formula, space group, method, total magnetic moment [μB per formula unit]
tantalum selenide Ta₅Se₈, R3m, r2SCAN+rVV10, 0.00